| Compound | Symmetry | Method | Remark | Alloy formation enthalpy from the F4̄3m parent compounds TiIrAs and TiCoAs [meV atom⁻¹] |
|---|---|---|---|---|
| Ir₃CoTi₄As₄ | P4̄3m | r²SCAN+rVV10 | doubtful: it includes the strain energy of another functional's geometry | 17.43 |